Simulation summary

formula & space group & functional & remark & result \\
\hline
AlZn$_2$CsTe$_4$ & C222$_1$ & HSEsol & - & magnetic moment per formula unit 0.00 μB \\
Ag2Ir2O5 & P1 & r2SCAN meta-GGA & - & total magnetic moment 0.00 μB/formula unit \\
RbAgSe2 & P4/mbm & r2SCAN+rVV10 & - & net magnetic moment 0.00 μB per formula unit \\
CeClF & P42/mmc & r2SCAN+U & - & net magnetic moment 0.00 μB per formula unit \\
Na$_6$CrO$_8$ & P2$_1$/c & r2SCAN meta-GGA & - & net magnetic moment 0.00 μB per formula unit \\
Ir$_4$Fe & I4/m & r2SCAN+SOC & not the ground state & total magnetic moment per formula unit 3.59 μB \\
AcLuO$_3$ & Imma & DFT-LDA & - & total spin moment 0.00 μB/formula unit \\
MoTiV$_2$S$_8$ & Pmm2 & rVV10 & another spin order may be lower & total magnetic moment 1.38 μB per formula unit \\